formula; space group; case; theory; remark; result; lab value
Mg5Zn; P4/mmm; -; r²SCAN; -; "Re(ε) at 633 nm -33; imaginary part of the dielectric function at 633 nm 9.2"; -
La2Pd2Au; P4/mbm; -; r²SCAN; -; "unscreened plasma energy of the conduction electrons 3.84 eV; smallest principal Drude plasma energy ħω_p 3.74 eV; ħω of the lowest plasmon 11.01 eV; plasmonic figure of merit −ε′/ε″ at 633 nm 0.24; total solar absorptance of an opaque surface 44 %; T_lum (film thickness 10 nm) 38 %"; -
PdAu14Ga; Amm2; -; r²SCAN; -; "palladium electric field gradient (Vzz) 5.06 ×10²¹ V/m²; asymmetry parameter of the electric field gradient at Pd 0.41; magnitude of the Pd quadrupole coupling constant 80.7 MHz; highest-frequency Pd NQR line 23.5 MHz; gallium electric field gradient (Vzz) -2.11 ×10²¹ V/m²; asymmetry parameter of the electric field gradient at Ga 0.73"; -
InAl3N3P; Pm; under biaxial strain of -2.25% in the (001) plane, other dimensions fixed; LAK; -; calculated band gap Eg 0.65 eV; -
YAgCuTe3; P21/m; -; r2SCAN+rVV10; -; "Ag 4d electron count per atom (filled states) 9.9; centroid of the occupied Ag 4d PDOS (EF = 0) -4.03 eV; Y 4d electron count per atom (filled states) 2.0; Cu 3d electron count per atom (filled states) 9.8; centroid of the occupied Cu 3d PDOS (EF = 0) -2.86 eV; Te 5s electron count per atom (filled states) 1.8"; -
manganese cordierite Mn2Al4Si5O18; -; -; r2SCAN+U; -; "rms atomic displacement of manganese per Cartesian direction at 298 K 0.084 Å; rms atomic displacement of aluminum per Cartesian direction at 298 K 0.072 Å; rms atomic displacement of silicon per Cartesian direction at 298 K 0.067 Å; rms atomic displacement of oxygen per Cartesian direction at 298 K 0.095 Å"; -
BaCa3Se4; Cmmm; -; HSE06; -; calculated direct band gap 2.891 eV; -
β-RbMnCl3·2H2O; -; (011) surface, top layer Rb, then Cl, from the bulk band edges; r2SCAN+U; -; surface ionization energy 6.19 eV; -
Ba4TiSb4; P42/nmc; Nb_Ti, under the most favorable growth conditions for the defect; r2SCAN+rVV10 with HSE06 band edges; further charges may be stable; "formation energy at the VBM for charge state +1 0.29 eV; formation energy at the VBM for charge state 0 1.17 eV"; -
Y3CuAl3Ge2; P-62m; -; r²SCAN; -; "elastic modulus c11 139 GPa; elastic modulus c12 60.4 GPa; elastic modulus c13 57.9 GPa; elastic modulus c33 174 GPa; elastic modulus c44 83.5 GPa"; -
L12 Ni3Ge; -; +0.8% [111] uniaxial strain; PBEsol; -; volume per atom 11.0 Å^3/atom; -
Ti4AuC2Sb; P-6m2; neutral Au vacancy, 32-atom cell; TM; -; density of electronic states g(E) within roughly 0.4 eV on either side of the Fermi level 0.671 states/eV per atom; -
SiGe5N8; Cc; -; PBEsol; without LO-TO splitting; ω_max(Γ) 930 1/cm; -
Hf3SSeTe4; P3m1; -; r2SCAN+D3(BJ); -; density of electronic states g(E) within roughly 0.4 eV on either side of the Fermi level 0.150 states/eV per atom; -
HfMn6Ga2Sn4; P6/mmm; -; r²SCAN; -; formation enthalpy -0.15 eV per atom; -
KNbO3; Pm-3m; -; SCAN; -; "C33 427 GPa; C44 101 GPa; C66 101 GPa"; C44 90 GPa (cubic, high-temperature cubic phase)